DFT results

crystal, space group, case, theory, result, lab value
strontium tantalum oxynitride, "Pmc2_1, orthorhombic", -, the Bethe-Salpeter equation (on r²SCAN's bands), binding energy of the lowest singlet exciton by the Bethe-Salpeter equation 0.209 eV; separation of the lowest singlet from the first that isn't dark 6 meV; height of the lowest singlet exciton above the lowest triplet 11.0 meV, -
tetragonal barium tetrafluorostannate, -, -, the Bethe-Salpeter equation (on r²SCAN's bands), binding energy of the lowest singlet exciton by the Bethe-Salpeter equation 0.938 eV; height of the first bright exciton above the lowest singlet 0.000 meV; separation of the lowest singlet from the first that isn't dark 0.000 meV; total oscillator strength of the first bright exciton 6.46 per nm³; best-polarised oscillator strength of the first bright exciton 9.7 per nm³; height of the lowest singlet exciton above the lowest triplet 594.8 meV, -
Na6Ba2CdO6, "P-31m, trigonal", -, the Bethe-Salpeter equation (on r²SCAN's bands), binding energy of the lowest singlet exciton by the Bethe-Salpeter equation 0.403 eV; height of the first bright exciton above the lowest singlet 207 meV; separation of the lowest singlet from the first that isn't dark 207 meV; height of the lowest singlet exciton above the lowest triplet 52.1 meV, -
K2NiS2, "Cmc2_1, orthorhombic", -, the Bethe-Salpeter equation (on r²SCAN's bands), binding energy of the lowest singlet exciton by the Bethe-Salpeter equation 0.897 eV; separation of the lowest singlet from the first that isn't dark 660 meV; height of the lowest singlet exciton above the lowest triplet 670.2 meV, -
Zn2SCl2, "I-4m2, tetragonal", -, the Bethe-Salpeter equation (on r²SCAN's bands), binding energy of the lowest singlet exciton by the Bethe-Salpeter equation 0.345 eV; height of the first bright exciton above the lowest singlet 0.000 meV; total oscillator strength of the first bright exciton 1.98 per nm³, -
BiAlWO6, P3, -, the Bethe-Salpeter equation (on r²SCAN's bands), binding energy of the lowest singlet exciton by the Bethe-Salpeter equation 0.365 eV; height of the first bright exciton above the lowest singlet 126 meV; total oscillator strength of the first bright exciton 0.97 per nm³; best-polarised oscillator strength of the first bright exciton 1.5 per nm³; height of the lowest singlet exciton above the lowest triplet 58.1 meV, -
Li2CeBr6, "C2/m, monoclinic", -, the Bethe-Salpeter equation (on r²SCAN's bands), binding energy of the lowest singlet exciton by the Bethe-Salpeter equation 1.226 eV; height of the first bright exciton above the lowest singlet 577 meV; total oscillator strength of the first bright exciton 0.11 per nm³; best-polarised oscillator strength of the first bright exciton 0.3 per nm³; height of the lowest singlet exciton above the lowest triplet 1.5 meV, -
titanium dioxide(B), "C2/m, monoclinic", -, the Bethe-Salpeter equation (on r²SCAN's bands), binding energy of the lowest singlet exciton by the Bethe-Salpeter equation 0.736 eV; height of the first bright exciton above the lowest singlet 8 meV; separation of the lowest singlet from the first that isn't dark 8 meV; total oscillator strength of the first bright exciton 0.47 per nm³; best-polarised oscillator strength of the first bright exciton 1.4 per nm³; height of the lowest singlet exciton above the lowest triplet 38.5 meV, "TiO2 (rutile, P42/mnm): exciton binding energy 6 meV"
sulvanite-type Cu3TaS4, P-43m, -, the Bethe-Salpeter equation (on r²SCAN's bands), binding energy of the lowest singlet exciton by the Bethe-Salpeter equation 0.504 eV; height of the first bright exciton above the lowest singlet 184 meV; total oscillator strength of the first bright exciton 0.34 per nm³; best-polarised oscillator strength of the first bright exciton 0.3 per nm³; height of the lowest singlet exciton above the lowest triplet 195.5 meV, -
cubic double perovskite strontium magnesium molybdate, -, -, the Bethe-Salpeter equation (on r²SCAN's bands), binding energy of the lowest singlet exciton by the Bethe-Salpeter equation 1.064 eV; height of the first bright exciton above the lowest singlet 713 meV; total oscillator strength of the first bright exciton 1.91 per nm³; height of the lowest singlet exciton above the lowest triplet 337.5 meV, -
Cs2PdI4, "P4/mmm, tetragonal", gap: HSE06, the Bethe-Salpeter equation (on r²SCAN's bands), binding energy of the lowest singlet exciton by the Bethe-Salpeter equation 1.438 eV; height of the first bright exciton above the lowest singlet 902 meV; total oscillator strength of the first bright exciton 0.25 per nm³; best-polarised oscillator strength of the first bright exciton 0.4 per nm³; height of the lowest singlet exciton above the lowest triplet 465.6 meV, -
antimony trifluoride, "Pnma, orthorhombic", -, the Bethe-Salpeter equation (on r²SCAN's bands), binding energy of the lowest singlet exciton by the Bethe-Salpeter equation 1.493 eV; height of the first bright exciton above the lowest singlet 175 meV; total oscillator strength of the first bright exciton 8.51 per nm³; best-polarised oscillator strength of the first bright exciton 25.5 per nm³; height of the lowest singlet exciton above the lowest triplet 1138.3 meV, -
lead sulfate, "I-42m, tetragonal", gap: HSE06, the Bethe-Salpeter equation (on r²SCAN's bands), binding energy of the lowest singlet exciton by the Bethe-Salpeter equation 0.721 eV; height of the first bright exciton above the lowest singlet 0.000 meV; total oscillator strength of the first bright exciton 8.68 per nm³; best-polarised oscillator strength of the first bright exciton 13.0 per nm³; height of the lowest singlet exciton above the lowest triplet 364.8 meV, -
Li2MgH4, I4/mmm, -, the Bethe-Salpeter equation (on r²SCAN's bands), binding energy of the lowest singlet exciton by the Bethe-Salpeter equation 0.727 eV; separation of the lowest singlet from the first that isn't dark 3 meV, -
KAs4O6Br, "P6/mmm, hexagonal", -, the Bethe-Salpeter equation (on r²SCAN's bands), binding energy of the lowest singlet exciton by the Bethe-Salpeter equation 0.631 eV; height of the first bright exciton above the lowest singlet 0.000 meV; total oscillator strength of the first bright exciton 6.19 per nm³; best-polarised oscillator strength of the first bright exciton 9.3 per nm³; height of the lowest singlet exciton above the lowest triplet 470.9 meV, -
double perovskite Ba2ScNbO6, Fm-3m, -, the Bethe-Salpeter equation (on r²SCAN's bands), binding energy of the lowest singlet exciton by the Bethe-Salpeter equation 0.617 eV; height of the first bright exciton above the lowest singlet 454 meV; separation of the lowest singlet from the first that isn't dark 454 meV; total oscillator strength of the first bright exciton 2.46 per nm³; best-polarised oscillator strength of the first bright exciton 2.5 per nm³; height of the lowest singlet exciton above the lowest triplet 124.1 meV, -
Ge(NH3)Br2, "Cm, monoclinic", -, the Bethe-Salpeter equation (on r²SCAN's bands), binding energy of the lowest singlet exciton by the Bethe-Salpeter equation 0.713 eV; height of the first bright exciton above the lowest singlet 0.000 meV; total oscillator strength of the first bright exciton 2.61 per nm³; height of the lowest singlet exciton above the lowest triplet 620.2 meV, -
SbClF2, "P2_1/m, monoclinic", -, the Bethe-Salpeter equation (on r²SCAN's bands), binding energy of the lowest singlet exciton by the Bethe-Salpeter equation 1.248 eV; height of the first bright exciton above the lowest singlet 77 meV; total oscillator strength of the first bright exciton 1.31 per nm³; best-polarised oscillator strength of the first bright exciton 3.9 per nm³; height of the lowest singlet exciton above the lowest triplet 1017.1 meV, -
tungsten dichloride dioxide, "Fmm2, orthorhombic", -, the Bethe-Salpeter equation (on r²SCAN's bands), binding energy of the lowest singlet exciton by the Bethe-Salpeter equation 0.956 eV; height of the first bright exciton above the lowest singlet 268 meV; total oscillator strength of the first bright exciton 0.17 per nm³; height of the lowest singlet exciton above the lowest triplet 340.9 meV, -
lutetium oxysulfide, "P-3m1, trigonal", -, the Bethe-Salpeter equation (on r²SCAN's bands), binding energy of the lowest singlet exciton by the Bethe-Salpeter equation 0.233 eV; separation of the lowest singlet from the first that isn't dark 0.000 meV, -
rock-salt TlCl, Fm-3m, -, the Bethe-Salpeter equation (on r²SCAN's bands), binding energy of the lowest singlet exciton by the Bethe-Salpeter equation 0.196 eV; height of the first bright exciton above the lowest singlet 0.000 meV, "TlCl (Pm-3m): exciton binding energy 11 meV, or 0.011 eV"
thorium nitride bromide, "P4/nmm, tetragonal", -, the Bethe-Salpeter equation (on r²SCAN's bands), binding energy of the lowest singlet exciton by the Bethe-Salpeter equation 0.258 eV; height of the lowest singlet exciton above the lowest triplet 18.6 meV, -
PtP2S7, C2, -, the Bethe-Salpeter equation (on r²SCAN's bands), binding energy of the lowest singlet exciton by the Bethe-Salpeter equation 0.525 eV; height of the lowest singlet exciton above the lowest triplet 174.2 meV, -
RbAlMo2O8, P-3m1, -, the Bethe-Salpeter equation (on r²SCAN's bands), binding energy of the lowest singlet exciton by the Bethe-Salpeter equation 2.480 eV; height of the first bright exciton above the lowest singlet 457 meV; separation of the lowest singlet from the first that isn't dark 154 meV; total oscillator strength of the first bright exciton 0.30 per nm³; best-polarised oscillator strength of the first bright exciton 0.5 per nm³; height of the lowest singlet exciton above the lowest triplet 460.5 meV, -
orthorhombic sodium hydroxide, -, -, the Bethe-Salpeter equation (on r²SCAN's bands), binding energy of the lowest singlet exciton by the Bethe-Salpeter equation 1.326 eV; height of the first bright exciton above the lowest singlet 0.000 meV; total oscillator strength of the first bright exciton 1.85 per nm³; best-polarised oscillator strength of the first bright exciton 5.6 per nm³; height of the lowest singlet exciton above the lowest triplet 243.9 meV, -
KH3ClF3, R3, gap: G0W0, the Bethe-Salpeter equation (on r²SCAN's bands), binding energy of the lowest singlet exciton by the Bethe-Salpeter equation 1.948 eV; height of the first bright exciton above the lowest singlet 0.000 meV; separation of the lowest singlet from the first that isn't dark 0.000 meV; total oscillator strength of the first bright exciton 0.79 per nm³; best-polarised oscillator strength of the first bright exciton 2.4 per nm³; height of the lowest singlet exciton above the lowest triplet 325.5 meV, -
Na3TeF, "Pm-3m, cubic", -, the Bethe-Salpeter equation (on r²SCAN's bands), binding energy of the lowest singlet exciton by the Bethe-Salpeter equation 0.307 eV; height of the first bright exciton above the lowest singlet 0.000 meV; total oscillator strength of the first bright exciton 5.46 per nm³; best-polarised oscillator strength of the first bright exciton 5.5 per nm³, -
SrLu2Al2O7, "I4/mmm, tetragonal", -, the Bethe-Salpeter equation (on r²SCAN's bands), binding energy of the lowest singlet exciton by the Bethe-Salpeter equation 0.637 eV; separation of the lowest singlet from the first that isn't dark 46 meV; height of the lowest singlet exciton above the lowest triplet 33.6 meV, -
Na3O(N3), "R-3m, rhombohedral", -, the Bethe-Salpeter equation (on r²SCAN's bands), binding energy of the lowest singlet exciton by the Bethe-Salpeter equation 1.315 eV; height of the first bright exciton above the lowest singlet 142 meV; total oscillator strength of the first bright exciton 0.74 per nm³; best-polarised oscillator strength of the first bright exciton 2.2 per nm³; height of the lowest singlet exciton above the lowest triplet 1095.3 meV, -
Si2ON2, Cmc21, -, the Bethe-Salpeter equation (on r²SCAN's bands), binding energy of the lowest singlet exciton by the Bethe-Salpeter equation 0.564 eV; height of the lowest singlet exciton above the lowest triplet 122.1 meV, -
RbSb(BF4)F3, "P2_13, cubic", gap: G0W0, the Bethe-Salpeter equation (on r²SCAN's bands), binding energy of the lowest singlet exciton by the Bethe-Salpeter equation 2.576 eV; height of the first bright exciton above the lowest singlet 0.000 meV; separation of the lowest singlet from the first that isn't dark 0.000 meV; total oscillator strength of the first bright exciton 3.92 per nm³; best-polarised oscillator strength of the first bright exciton 3.9 per nm³; height of the lowest singlet exciton above the lowest triplet 1868.5 meV, -
Sr2MgH6, "P-3m1, trigonal", -, the Bethe-Salpeter equation (on r²SCAN's bands), binding energy of the lowest singlet exciton by the Bethe-Salpeter equation 0.310 eV; height of the first bright exciton above the lowest singlet 163 meV; separation of the lowest singlet from the first that isn't dark 163 meV; total oscillator strength of the first bright exciton 3.09 per nm³; best-polarised oscillator strength of the first bright exciton 9.3 per nm³, -